DFT results

We ran r2SCAN+U on MgMn(SeO4)2 (I-4m2, #119) (at 300 K) and found that its phonon frequency at 50% of cumulative κ_lat (grain size 100 nm) is 92 cm⁻¹ and its phonon frequency at 90% of cumulative κ_lat (grain size 100 nm) is 287 cm⁻¹.
When Lu4Hf3O12 (P-1, #2) is calculated with r2SCAN+rVV10, the elongation ratio of the Wulff shape is 1.07, the equilibrium morphology flatness is 1.07, the proportion of the equilibrium particle surface occupied by the dominant facet type is 26 %, the weighted surface energy of the Wulff shape is 1.35 J/m², the ΔE_f (5 nm particle) is -3.764 eV atom⁻¹ and the particle sphericity from the Wulff construction is 0.859.
When HfRu2Ga (P4/mmm, #123) is calculated with r2SCAN, the DOS near E_F (about ±0.2 eV) is 0.517 states/eV per atom, the mean carrier speed at the Fermi energy is 4.718 10⁵ m/s, the polarization-averaged intraband plasma energy is 5.089 eV, the Drude plasma frequency for light polarized in the basal plane is 4.573 eV, the bare c-axis plasma frequency ω_p,c is 5.989 eV and the product of resistivity and electron mean free path, averaged over directions is 11.19 10⁻¹⁶ Ω m².
We ran HSE06 on substitutional Si on the vanadium site (Si_V) in LiVO2(TeO3) (P212121, #19) and found that its (+1/−1) transition level above the valence band is 1.15 eV and its (+1/−1) transition level below the conduction band is 2.87 eV.
When ordered Sr0.75Ca0.25Al2 (R3m, #160) is calculated with r2SCAN, the electric field gradient V_zz at Ca is 0.05 ×10²¹ V/m², the asymmetry parameter of the electric field gradient at Ca is 0.00, the absolute value of the nuclear quadrupole coupling constant of calcium is 0.048 MHz and the highest nuclear quadrupole resonance frequency of calcium is 0.010 MHz.
When BaTe2O6 (Cmcm, #63) (at 600 K) is calculated with r2SCAN, the size of cubic forces relative to harmonic forces in per cent for classical thermal motion is 21, the percent 4-phonon contribution to τ⁻¹ of heat-carrying phonons is 24 and the coherence contribution to lattice thermal conductivity in percent is 42.
We ran r2SCAN on Ca3Pt2Zn4 (C2/m, #12) and found that its B_0 is 52 GPa.
When CdBeO2 (Pca21, #29) (no spin) is calculated with r2SCAN, the calculated E_gap is 0.14 eV.
When C5H11F3N2 (P-1, #2) is calculated with r2SCAN+rVV10, the average electron effective mass is 5.10 m_0.
When CrSnGe (I4mm) is calculated with LDA, the mean atomic volume is 15.6 Å³ per atom.
We ran HSE06 on LaAuO3 (C2/m) and found that its net magnetic moment μ is 0.00 μ_B/atom.
When conduction electrons in YScO3 (Ibca, #73) is calculated with r2SCAN + spin-orbit coupling, the maximum S²σ/τ at 300 K is 3.5 ×10¹⁰ W/(m K² s), the maximum S²σ/τ at 600 K is 9.3 ×10¹⁰ W/(m K² s) and the maximum S²σ/τ at 900 K is 14 ×10¹⁰ W/(m K² s).
We ran MPB, on r2SCAN with the gap of HSE06 on Sr3N2 (Ia-3, #206) and found that its minimum waveguide pitch (two guides, λ = 1550 nm) is 1711 nm.
When ZrPtGa (P-62m) is calculated with r2SCAN, the occupation n_4d per Zr atom is 2.9, the occupied Zr 4d band center relative to the Fermi level is -2.92 eV, the occupation n_5d per Pt atom is 8.8, the occupied Pt 5d band center relative to the Fermi level is -4.34 eV, the occupation n_4s per Ga atom is 1.2 and the occupied Ga 4s band center relative to the Fermi level is -7.24 eV.
When Tb on Cd's site in K2Cd(SeO3)2 (R-3m) (in the growth that favours it most) is calculated with r2SCAN with HSE06 band edges, the formation energy (charge +1, Fermi level at VBM) is -1.96 eV, the formation energy (charge 0, Fermi level at VBM) is 2.63 eV and the formation energy (charge -1, Fermi level at VBM) is 6.53 eV.
When Fr2CsH3 (Cmcm, #63) is calculated with r2SCAN, harmonic, the highest Γ-point phonon frequency without LO-TO splitting (r2SCAN) is 639 cm⁻¹, the lowest optical phonon frequency ω_opt(Γ) in r2SCAN (< 0 if imaginary) is 18 cm⁻¹, the highest phonon frequency calculated with r2SCAN is 708 cm⁻¹ and the r2SCAN frequency of the softest cell-doubling mode (imaginary shown as negative) is -4 cm⁻¹.